We ran r²SCAN+D3(BJ) on NaNbS2 (P-6m2) (-1% biaxial strain in the (0001) plane) and found that its hole mass (harmonic mean over directions) is 0.669 m_e, its energy relative to the unstrained cell is 2.431 meV/atom and its mean in-plane stress, positive in tension is -2.246 GPa.

We ran r²SCAN+rVV10 on BaSrGaGeN (P21/m) and found that its rms displacement along one axis at 298 K (Ba) is 0.096 Å, its rms displacement along one axis at 298 K (Sr) is 0.101 Å, its rms displacement along one axis at 298 K (Ga) is 0.093 Å, its rms displacement along one axis at 298 K (Ge) is 0.099 Å and its rms displacement along one axis at 298 K (N) is 0.105 Å.

We ran r2SCAN on ordered LiTa₀.₁₂₅Nb₀.₈₇₅O₃ (#146) and found that its bulk over shear modulus is 1.69, its longitudinal sound speed is 6.52 km/s, its transverse sound speed is 3.75 km/s, its mean sound speed is 4.17 km/s, its Debye temperature is 565 K and its minimum lattice thermal conductivity is 1.6 W/(m K).

We ran LDA on ordered Sn₀.₅Ge₀.₅Te₂ (#112) (remark: doubtful: it includes the strain energy of another functional's geometry) and found that its formation energy is 0.04 eV per atom.